Compound  Symmetry  Functional  Remark  net magnetization [μB per atom]  experiment
cubic Si3As2O9  I-43m, no. 217  r²SCAN+rVV10  -  0.00  -
orthorhombic Na3Sm2(BO3)3  Amm2, no. 38  DFT-r2SCAN  4f moments left out  0.00  -
monoclinic ZnNbOCl4  Cm, no. 8  r²SCAN+rVV10  -  0.00  -
cubic RhInSn  F-43m, no. 216  DFT-r2SCAN  -  0.00  -
YbGa2  P63/mmc  DFT-PBE  -  0.00  -
tetragonal Sr2PtBi  I4/mmm, no. 139  r²SCAN+rVV10  -  0.00  -
tetragonal Cs3FeCl4F2  P4/mmm, no. 123  r²SCAN+U+rVV10  -  0.00  -
TlI-type AgCl  Cmcm  r²SCAN+rVV10  -  0.00  -
chalcopyrite CuBS2  -  vdW-DF-cx  -  0.00  -
tetragonal Y2ScZrSb2  P-4m2, no. 115  DFT-r2SCAN  -  0.00  -
orthorhombic ScMn2Fe4Ga2Ge2Si2  Immm, no. 71  DFT-r2SCAN  -  0.00  -
SrRhH7  R3m  DFT (LDA)  -  0.00  -
Fe3O4  C2/m  r²SCAN+U  -  0.00  Fe3O4 (magnetite): saturation moment per atom 0.586 μB (extrapolated to 0 K)
cubic HfCo3  Pm-3m, no. 221  DFT-PBE  -  0.68  HfCo3 (C15, Fd-3m): saturation moment per atom 0.09 μB
monoclinic rubidium cyanate  Cm, no. 8  r²SCAN+rVV10  -  0.00  -
SnNbS2  P63/mmc  optB86b-vdW  -  0.00  -
tetragonal RbLi3Br4  I-42m, no. 121  DFT-r2SCAN  -  0.00  -
orthorhombic MoNi2B  Pnma, no. 62  DFT-r2SCAN  the magnetic order is undecided  0.09  -
KNa3FeH6  R-3m  DFT-r2SCAN  -  0.00  -
rhombohedral AlSbO3  R-3, no. 148  r²SCAN+D4  -  0.00  -
monoclinic Cs3Cr3Sn2Bi6Sb  Pm, no. 6  DFT-r2SCAN  -  0.00  -
orthorhombic Na2HgF4  Pbam, no. 55  DFT-r2SCAN  -  0.00  -
rhombohedral Ba2PbTeO6  R-3, no. 148  DFT-HSE06  -  0.00  -
RbSbCl2F4  C2/m  DFT-r2SCAN  -  0.00  -